First-principles data

r²SCAN gives MgAg$_{2}$SbS$_{4}$ (I-42m, #121) (on the lattice of MgCu2SbS4) an average nearest-neighbor distance ⟨d$_{NN}$⟩ of 2.371 Å and a ⟨d$_{NN}$⟩ (Ag site, 4-fold coordination) of 2.411 Å.

r²SCAN gives In$_{2}$Ga$_{2}$Al$_{3}$As$_{7}$ (R3m, #160) (on the lattice of In2Ga2Al3P7) an average nearest-neighbor distance ⟨d$_{NN}$⟩ of 2.392 Å and a ⟨d$_{NN}$⟩ (As site, 4-fold coordination) of 2.425 Å.

r²SCAN gives the (100) Ag$_{4}$Cu surface (Cmcm, #63) (4.0 Å film) an average nearest-neighbor distance ⟨d$_{NN}$⟩ of 2.700 Å, a geometric slab thickness excluding atomic radii of 3.019 Å and a minimum interatomic distance of 2.588 Å.

r²SCAN predicts that MgCdInBi (Pmmm, #47) (-2.4% uniaxial strain along [001], other dimensions held) has an average nearest-neighbor distance ⟨d$_{NN}$⟩ of 3.104 Å, a minimum distance from Cd to its nearest neighbors of 3.104 Å and a first-shell Cd bond distance (max.) of 3.401 Å.

GGA-PBEsol predicts that a slab cut parallel to the (100) plane of MgSnN$_{2}$ (about 9 Å thick ({10-10} on the underlying hexagonal axes), with Ge for the outermost Sn) has an average nearest-neighbor distance ⟨d$_{NN}$⟩ of 1.940 Å, an out-of-plane distance between the outermost atoms of 6.771 Å and a nearest-neighbor distance between a substituted site and the rest of the film of 1.762 Å.

r²SCAN gives the (001) FeB-type LaSi surface (Pnma, #62) (12.0 Å film) an average nearest-neighbor distance ⟨d$_{NN}$⟩ of 2.779 Å, a geometric slab thickness excluding atomic radii of 10.49 Å and a minimum interatomic distance of 2.471 Å.

r²SCAN gives BaSnZrTiO$_{6}$ (P4mm, #99) (-2.25% biaxial strain in the (001) plane, other dimensions held) an average nearest-neighbor distance ⟨d$_{NN}$⟩ of 2.060 Å, a minimum distance from Ti to its nearest neighbors of 1.773 Å and a first-shell Ti bond distance (max.) of 2.159 Å.

r²SCAN gives Sr2SnTe3 (P-3m1) (on the lattice of Ca2SnTe3) an average nearest-neighbor distance ⟨d$_{NN}$⟩ of 3.183 Å and a ⟨d$_{NN}$⟩ (Sr site, 6-fold coordination) of 3.229 Å.

r²SCAN predicts that RbAuS$_{2}$ (Pmmm, #47) (on the lattice of KAuS2) has an average nearest-neighbor distance ⟨d$_{NN}$⟩ of 2.600 Å and a ⟨d$_{NN}$⟩ (Rb site, 14-fold coordination) of 3.567 Å.

GGA-PBEsol gives UPt$_{2}$Sn (P6$_{3}$/mmc, #194) (+2.4% biaxial strain in the (0001) plane, other dimensions held) an average nearest-neighbor distance ⟨d$_{NN}$⟩ of 2.813 Å, a minimum distance from Pt to its nearest neighbors of 2.798 Å and a first-shell Pt bond distance (max.) of 2.843 Å.

HSE06+D3 predicts that C2H6Cl5TaTe (Cmc21) (+5.4% shear strain between [010] and [001]) has an average nearest-neighbor distance ⟨d$_{NN}$⟩ of 1.647 Å, a minimum distance from Te to its nearest neighbors of 2.120 Å and a first-shell Te bond distance (max.) of 2.122 Å.

r²SCAN predicts that t-ZrO$_{2}$ (+3% shear strain between [100] and [001]) has an average nearest-neighbor distance ⟨d$_{NN}$⟩ of 2.073 Å, a minimum distance from O to its nearest neighbors of 2.072 Å and a first-shell O bond distance (max.) of 2.080 Å.

HSE06 gives AgSc$_{4}$AlSe$_{8}$ (P-42m, #111) (+2.4% uniaxial strain along [100], other dimensions held) an average nearest-neighbor distance ⟨d$_{NN}$⟩ of 2.495 Å, a minimum distance from Ag to its nearest neighbors of 2.689 Å and a first-shell Ag bond distance (max.) of 2.689 Å.

r²SCAN predicts that the (010) Ba$_{2}$Ag surface (Pnma, #62) (4.8 Å film) has an average nearest-neighbor distance ⟨d$_{NN}$⟩ of 3.128 Å, a geometric slab thickness excluding atomic radii of 3.575 Å and a minimum interatomic distance of 2.748 Å.

HSE06 predicts that the (010) AuGaS$_{2}$ surface (Cc, #9) (12.6 Å film) has an average nearest-neighbor distance ⟨d$_{NN}$⟩ of 2.271 Å, a geometric slab thickness excluding atomic radii of 12.29 Å and a minimum interatomic distance of 2.147 Å.

r²SCAN gives the (10-10) In$_{3}$Se surface (R-3m, #166) (4.5 Å film) an average nearest-neighbor distance ⟨d$_{NN}$⟩ of 2.870 Å, a geometric slab thickness excluding atomic radii of 3.865 Å and a minimum interatomic distance of 2.697 Å.

HSE06 predicts that the (010) AlBN$_{2}$ surface (Pc, #7) (11.3 Å film) has an average nearest-neighbor distance ⟨d$_{NN}$⟩ of 1.557 Å, a geometric slab thickness excluding atomic radii of 9.545 Å and a minimum interatomic distance of 1.451 Å.

r²SCAN gives Hf2CoNiSi4 (Pm) (on the lattice of Ti2CoNiSi4) an average nearest-neighbor distance ⟨d$_{NN}$⟩ of 2.378 Å and a ⟨d$_{NN}$⟩ (Hf site, 16-fold coordination) of 2.904 Å.

r²SCAN gives the (110) surface of SrCa3Zn2 (P4mm) (10.5 Å film) an average nearest-neighbor distance ⟨d$_{NN}$⟩ of 3.075 Å, a geometric slab thickness excluding atomic radii of 8.585 Å and a minimum interatomic distance of 3.003 Å.

HSE06 predicts that GeSi$_{7}$ (Cm, #8) (-2.4% biaxial strain in the (001) plane, other dimensions held) has an average nearest-neighbor distance ⟨d$_{NN}$⟩ of 2.317 Å, a minimum distance from Si to its nearest neighbors of 2.308 Å and a first-shell Si bond distance (max.) of 2.367 Å.

r²SCAN gives the (11-20) HfNiP surface (P6$_{3}$/mmc, #194) (3.7 Å film) an average nearest-neighbor distance ⟨d$_{NN}$⟩ of 2.370 Å, a geometric slab thickness excluding atomic radii of 2.127 Å and a minimum interatomic distance of 2.281 Å.

GGA-PBEsol predicts that the (11-20) surface of FeCo3 (R-3m) (7.4 Å film) has an average nearest-neighbor distance ⟨d$_{NN}$⟩ of 2.367 Å, a geometric slab thickness excluding atomic radii of 6.233 Å and a minimum interatomic distance of 2.324 Å.

r²SCAN+rVV10 gives Pb3Sb2O8 (C2/m) (+3% biaxial strain in the (001) plane, other dimensions held) an average nearest-neighbor distance ⟨d$_{NN}$⟩ of 2.036 Å, a minimum distance from Sb to its nearest neighbors of 1.911 Å and a first-shell Sb bond distance (max.) of 1.953 Å.

r²SCAN gives the (10-10) MnHfF$_{6}$ surface (R-3, #148) (6.7 Å film) an average nearest-neighbor distance ⟨d$_{NN}$⟩ of 1.987 Å, a geometric slab thickness excluding atomic radii of 7.014 Å and a minimum interatomic distance of 1.881 Å.

r²SCAN gives Ni$_{3}$In$_{4}$Sn (P4mm, #99) (+2.25% uniaxial strain along [110], other dimensions held) an average nearest-neighbor distance ⟨d$_{NN}$⟩ of 2.759 Å, a minimum distance from Sn to its nearest neighbors of 2.723 Å and a first-shell Sn bond distance (max.) of 2.763 Å.

r²SCAN predicts that Pb$_{6}$MgSe$_{7}$ (I4/mmm, #139) (on the lattice of Pb6CdSe7) has an average nearest-neighbor distance ⟨d$_{NN}$⟩ of 2.908 Å and a ⟨d$_{NN}$⟩ (Mg site, 6-fold coordination) of 2.943 Å.

r²SCAN predicts that PdAuIn$_{2}$ (P-3m1, #164) (+3% biaxial strain in the (0001) plane, other dimensions held) has an average nearest-neighbor distance ⟨d$_{NN}$⟩ of 2.778 Å, a minimum distance from In to its nearest neighbors of 2.813 Å and a first-shell In bond distance (max.) of 2.921 Å.

GGA-PBEsol predicts that TiAgSn (F-43m) (on the lattice of ScAgSn) has an average nearest-neighbor distance ⟨d$_{NN}$⟩ of 2.782 Å and a ⟨d$_{NN}$⟩ (Ti site, 4-fold coordination) of 2.782 Å.

r²SCAN predicts that MoZn (I4/mmm, #139) (+2% biaxial strain in the (100) plane, other dimensions held) has an average nearest-neighbor distance ⟨d$_{NN}$⟩ of 2.670 Å, a minimum distance from Zn to its nearest neighbors of 2.679 Å and a first-shell Zn bond distance (max.) of 3.189 Å.

r²SCAN+rVV10 gives BP (P63/mmc) (+1.5% biaxial strain in the (0001) plane, other dimensions held) an average nearest-neighbor distance ⟨d$_{NN}$⟩ of 1.875 Å, a minimum distance from P to its nearest neighbors of 1.875 Å and a first-shell P bond distance (max.) of 1.875 Å.

r²SCAN predicts that the (11-20) BaPtZnIn surface (R3m, #160) (6.7 Å film) has an average nearest-neighbor distance ⟨d$_{NN}$⟩ of 2.752 Å, a geometric slab thickness excluding atomic radii of 5.129 Å and a minimum interatomic distance of 2.521 Å.

rev-vdW-DF2 gives a sheet of As4S3Te3 (Cm) (1 layer) an average nearest-neighbor distance ⟨d$_{NN}$⟩ of 2.544 Å, an out-of-plane distance between the outermost atoms of 7.016 Å, an a-axis length of 3.819 Å and a lattice parameter b of 6.730 Å.